Calculated properties

Zn4Te3S in Pmn21; DFT (r2SCAN); volume: 26 Å³/atom
Ag2AuSc3O6 in P-3m1, trigonal; DFT (r2SCAN); volume: 14 Å³/atom
Pa2Se in P4/nmm, tetragonal; DFT (r2SCAN); volume: 25 Å³/atom
GaBNP in Pmc21, -2.4% uniaxial strain along [100]; DFT (r2SCAN); volume: 12 Å³/atom
RaThSb2 in R-3m, rhombohedral; r²SCAN+rVV10; volume: 39 Å³/atom
Sc2Sn3Sb2S12 in C2/m, monoclinic; HSE06+D3; volume: 24 Å³/atom
Cd3Y3PtCu2 in P-62m, hexagonal; DFT-PBEsol; volume: 21 Å³/atom
In4Al2N3As3 in P3m1, trigonal; PET-OMat-S (machine-learned potential); volume: 20 Å³/atom